La2Co3Ge (No. 166) by DFT (r2SCAN) -> conventional cell volume (hexagonal axes) 302.6 Å³, number of atoms in the cell 18
CrAmO6 (No. 5) by r2SCAN+rVV10 -> volume of the conventional unit cell 217.4 Å³, number of atoms in the cell 16
ZrRhAu (No. 107) by DFT (r2SCAN) -> cell volume V 105.5 Å³, number of atoms in the cell 6
ThO(TeO3) (No. 11) by r2SCANh -> cell volume V (Z = 2) 227.0 Å³, volume per atom 18.92 Å³
SrGaP (No. 129) by DFT (r2SCAN) -> volume of the unit cell 163.4 Å³, number of atoms in the cell 6
Zn2Te2O7 (No. 1) by DFT (r2SCAN) -> conventional cell volume 295.0 Å³, number of formula units Z 2, volume per atom 13.41 Å³
Cu2MgO4 (No. 88) by DFT (r2SCAN) -> unit-cell volume 268.5 Å³, number of atoms in the cell 28
Tl2PtBr4Cl2 (I4/mmm) by r2SCAN+SOC -> cell volume 526.2 Å³, number of atoms in the cell 18
Al3AsSb2 (No. 119) by DFT (r2SCAN) -> volume of the unit cell (12 atoms) 326.5 Å³, volume per atom 27.21 Å³
LiInO2 (No. 166) by MACE-MPA-0 (machine-learned potential) -> unit cell volume (hexagonal axes, 12 atoms) 135.7 Å³, volume per atom 11.31 Å³
PNO (No. 24) by DFT (PBEsol) -> unit cell volume 151.4 Å³, number of formula units Z 4, volume per atom 12.61 Å³
LaSi (No. 63) by HISS+SOC -> unit-cell volume (Z = 8) 408.8 Å³, volume per atom 25.55 Å³
Mo2TaVC4 (No. 166) by r2SCAN+SOC -> cell volume V (hexagonal axes) 244.8 Å³, number of formula units Z 3
IrB2 (No. 59) by PET-OMat-S (machine-learned potential) -> volume of the unit cell (Z = 2) 57.26 Å³
CsTlGe2Br6 (Fm-3m) by HSEsol -> unit-cell volume (40 atoms) 1289 Å³
Zn2SSe (Cm) by PET-MAD-S 1.6 (machine-learned potential) -> cell volume V 507.9 Å³, number of atoms in the cell 24, volume per atom 21.16 Å³